Simulation summary

formula & space group & method & remark & magnetic moment [μB/formula unit] \\
\hline
NiCu & P-6m2 & PBE & doubtful & 0.00 \\